Simulation summary

formula	symmetry	functional	cell volume V (hexagonal axes, 60 atoms) [Å³]
Y₃InO₆	R-3, No. 148	r2SCANh	863.4